Calculated properties

Within r²SCAN with HSE06 band edges, the point defect Pm_In in Mg2InSbN4 (Pmn21) is found to have a number of unpaired electrons outside 4f shells in charge state +1 of 1 and a number of unpaired electrons outside 4f shells in charge state 0 of 0.00.

The point defect Er_Lu in Lu5GaS9 (P-1) (2i Wyckoff site with reduced coordinates (0.25, 0.49, 0.01)) was studied in r²SCAN with HSE06 band edges, where its number of unpaired electrons outside 4f shells in charge state +1 equals 1 and its number of unpaired electrons outside 4f shells in charge state 0 equals 0.00.

Within r²SCAN with HSE06 band edges, the point defect Mg_Tb in Tb3WO6(BO3) (P63) (remark: further charges may be stable) is found to have a number of unpaired electrons outside 4f shells in charge state +1 of 0.00, a number of unpaired electrons outside 4f shells in charge state 0 of 1 and a number of unpaired electrons outside 4f shells in charge state -1 of 0.00.

Within r²SCAN with HSE06 band edges, the point defect Zr_Tb in TbHo3S6 (P21/m) (remark: further charges may be stable) is found to have a number of unpaired electrons outside 4f shells in charge state +1 of 0.00 and a number of unpaired electrons outside 4f shells in charge state 0 of 1.

The point defect Ca_Dy in C-type dysprosia (Wyckoff position 8a (0, 0, 0)) was studied in r²SCAN with HSE06 band edges (remark: further charges may be stable), where its number of unpaired electrons outside 4f shells in charge state 0 equals 1 and its number of unpaired electrons outside 4f shells in charge state -1 equals 0.00.

Within r²SCAN with HSE06 band edges, the point defect Pm_Ba in barium dititanate (Pnma) (remark: further charges may be stable) is found to have a number of unpaired electrons outside 4f shells in charge state +1 of 0.00 and a number of unpaired electrons outside 4f shells in charge state 0 of 1.